Calculated properties

PET-OMat-S (machine-learned potential) run on rhombohedral In5P4Sb (space group R3m) finished: unit cell volume (hexagonal axes, 30 atoms) = 848.2 Å³
HSEsol run on rhombohedral Sb (space group R-3m) finished: cell volume (hexagonal axes) = 177.7 Å³, number of atoms in the cell = 6
rev-vdW-DF2 run on tetragonal Nd2Cu2Hg (space group P4/mbm) finished: volume of the unit cell = 223.4 Å³, number of atoms in the cell = 10, volume per atom = 22.34 Å³
r2SCAN+rVV10 run on orthorhombic GeSF2 (space group Pnna) finished: unit-cell volume = 292.2 Å³, number of atoms in the cell = 16
PBEsol run on anti-NiAs-type niobium(III) nitride finished: conventional cell volume (4 atoms) = 41.78 Å³, volume per atom = 10.44 Å³
PBEsol run on rhombohedral GaAlP2 (space group R3m) finished: volume of the conventional unit cell (hexagonal axes) = 243.5 Å³, number of atoms in the cell = 12, volume per atom = 20.29 Å³
PBEsol run on monoclinic SnGe3Se3Te (space group Cm) finished: unit cell volume = 384.7 Å³, number of atoms in the cell = 16
r2SCAN+U run on hexagonal Lu2CuMnO5 (space group P-6m2) finished: unit cell volume (Z = 1) = 118.3 Å³, volume per atom = 13.14 Å³
PBEsol run on monoclinic InGaN2 (space group Cm) finished: unit cell volume (16 atoms) = 213.2 Å³, volume per atom = 13.33 Å³
CHGNet 0.3.0 (machine-learned potential) run on CoMg5O6 (space group P3m1) finished: unit-cell volume = 147.7 Å³, number of formula units Z = 1
LDA run on rhombohedral MgHg3Te4 (space group R3m) finished: conventional cell volume (hexagonal axes, 24 atoms) = 801.1 Å³, volume per atom = 33.38 Å³
PET-MAD-S 1.6 (machine-learned potential) run on rhombohedral SnGe (space group R-3m) finished: unit cell volume (hexagonal axes) = 348.5 Å³, number of atoms in the cell = 12
PBEsol run on hexagonal La3PdGa5 (space group P-62m) finished: conventional cell volume = 196.1 Å³, number of atoms in the cell = 9
PET-OMat-S+D3(BJ) (machine-learned potential) run on orthorhombic silicon(IV) selenide (SiSe2) (space group Ibam) (remark: doubtful: it relaxed to a cell whose proportions differ from the given one's by over 8%) finished: unit cell volume = 324.9 Å³, number of atoms in the cell = 12
r2SCAN run on trigonal NbW4Mo (space group P3m1) finished: unit cell volume (6 atoms) = 96.89 Å³
PBE run on Mg14ZnSn (space group Amm2) finished: unit cell volume (32 atoms) = 716.0 Å³
r2SCAN run on tetragonal Rb4OI2 (space group I4/mmm) finished: volume of the conventional unit cell = 565.0 Å³, number of atoms in the cell = 14
MACE-MPA-0 (machine-learned potential) run on cubic iron palladium (FePd) (space group Pm-3m) (remark: not the ground state) finished: unit cell volume (Z = 1) = 28.70 Å³, volume per atom = 14.35 Å³
r2SCAN run on DyMgPd2 (space group Fm-3m) finished: cell volume V (16 atoms) = 300.6 Å³
HSE06+D3 run on tetragonal MgCdZn2Te4 (space group I-42m) finished: cell volume (16 atoms) = 481.0 Å³, volume per atom = 30.06 Å³
SevenNet-0 (machine-learned potential) run on rhombohedral CaGeCO (space group R3m) (remark: doubtful: it relaxed to a cell whose proportions differ from the given one's by over 8%) finished: cell volume V (hexagonal axes) = 207.3 Å³, number of atoms in the cell = 12
HSE06 run on Cs2TiClBr5 (space group I4mm) finished: cell volume = 646.7 Å³, number of atoms in the cell = 18
BEEF-vdW run on trigonal Zr10ZnCdPb6 (space group P-31m) finished: volume of the unit cell = 412.4 Å³, number of formula units Z = 1
PBE+D3(BJ) run on rhombohedral InCu3O2 (space group R-3m) finished: unit cell volume (hexagonal axes) = 286.3 Å³, number of atoms in the cell = 18